Computed values

According to DFT-r2SCAN, PrFe₂Si₂ (I4/mmm) has a real part of the dielectric constant at a wavelength of 633 nm of 2.2 and an imaginary part of the dielectric function at 633 nm of 14. According to DFT-r2SCAN, Sc4MgHf (P4/mmm) has a real part of the dielectric constant at a wavelength of 633 nm of -4.1 and an imaginary part of the dielectric function at 633 nm of 14.